PET-MAD-S 1.6 (machine-learned potential) run on TiHf₂In (P4/mmm) finished: lowest optical phonon frequency at Γ (imaginary shown as negative) = 83.92 cm^-1
r2SCAN meta-GGA run on Cr₅HfP₃ (P2₁/m) finished: Hf 5d contribution to N(EF) in states per eV per Hf atom = 0.65, Cr 3d contribution to N(EF) in states per eV per Cr atom = 0.81, P 3p contribution to N(EF) in states per eV per P atom = 0.11
DFT (PBEsol) run on RhScLaSi₂ (I-4m2) finished: E_form = -0.94 eV/atom
r2SCAN+rVV10 shifted to the HSE06 gap run on Ca(ClO2)2 (Ccce) finished: refractive index in the long-wavelength limit = 1.79, ion-clamped dielectric constant = 3.19, real part of the complex refractive index at 589 nm = 1.81, Δn (long-wavelength limit) = 0.104, birefringence (λ = 589 nm) = 0.111, Abbe's number = 45
r2SCAN meta-GGA run on InHg₂Eu (Fm-3m) finished: minimum Eu–Hg interatomic distance = 3.20 Å, minimum Hg–In interatomic distance = 3.20 Å
DFT (PBEsol) run on PdNb₃ (Pm-3n) finished: compression modulus = 202 GPa
r2SCAN meta-GGA run on MgCa₄B₃N₆ (Im-3m) finished: per-atom electron population of the occupied B(2p) states = 1.5, EF-referenced center of mass of the occupied B 2p partial DOS = -7.28 eV, per-atom electron population of the occupied N(2p) states = 4.5, EF-referenced center of mass of the occupied N 2p partial DOS = -6.57 eV
MS-PBEl run on GeSn₂ (P3m1), +4.5% [0001] uniaxial strain, lateral dimensions fixed finished: calculated band-gap energy = 0.00 eV
r2SCAN meta-GGA run on CuBS2 (P41212) finished: net magnetic moment μ = 0.00 Bohr magnetons per atom
r2SCAN meta-GGA run on potassium aurate (KAuO₂) (Cmcm), (100) slab, film thickness 8.7 Å finished: conduction band minimum below the vacuum level = 2.37 eV
r2SCAN-L run on Th2Se5 (Pbcn) finished: E_form = -1.73 eV/atom
r2SCAN meta-GGA run on YRbFr₂F₆ (Fm-3m) finished: me* = 0.43 m_0